{"compound": "Pb3 Pt1 S4", "space_group": "#65", "method": "SevenNet-0 (machine-learned potential)", "cell volume V (16 atoms) [Å³]": 404.9}
{"compound": "Ag1 O6 Sc1 V2", "space_group": "#121", "method": "PET-OMat-S (machine-learned potential)", "unit-cell volume (Z = 2) [Å³]": 219.2}
{"compound": "RuCu2Al", "space_group": "F-43m", "method": "RPBE", "conventional cell volume (16 atoms) [Å³]": 212.6}
{"compound": "YInN2", "space_group": "P3m1", "method": "MACE-MPA-0 (machine-learned potential)", "unit cell volume (Z = 3) [Å³]": 167.7}
{"compound": "Nb1 Pd3", "space_group": "#69", "method": "MACE-MPA-0 (machine-learned potential)", "unit cell volume [Å³]": 251.2, "number of atoms in the cell": 16, "volume per atom [Å³]": 15.70}
{"compound": "La6 O12 W1", "space_group": "#148", "method": "r2SCAN", "unit-cell volume (hexagonal axes, 57 atoms) [Å³]": 913.1}
{"compound": "F4 Sc1 Tl1", "space_group": "#123", "method": "PBEsol", "unit-cell volume (Z = 1) [Å³]": 105.8}
{"compound": "Hf3 N6 Nb2 Si1", "space_group": "#164", "method": "PET-OMat-S (machine-learned potential)", "unit cell volume (12 atoms) [Å³]": 131.2}